formula & space group & system & method & result \\
\hline
AgS2Sc & P-3m1 & H at an interstitial site, Δμ at the growth limit of lowest defect ΔH_f & r²SCAN with HSE06 band edges & midgap formation energy 1.63 eV \\
Co2FeZr & R-3m & - & DFT-r2SCAN & volume scaling exponent of the magnetic moment 1.21; incompressibility K 153 GPa \\
Mn2O8V3 & C2/m & - & DFT-r2SCAN & maximum local magnetic moment 4.03 Bohr magnetons; μ_0M 0.00 T; magnetic energy difference ΔE = E_other − E_FM (lowest-energy other order) -5 meV per magnetic atom \\
Ru2GeAs & Pmc21 & - & DFT-r2SCAN & enthalpy of formation -0.29 eV per atom \\